Compound	Space group	Functional	Remark	Total spin moment [μB/formula unit]
Mn2AuC	P63/mmc	r2SCAN meta-GGA	-	0.00
CsO₁₄Os₃W₂	R3̄m	r2SCAN+U	the magnetic order is undecided	0.04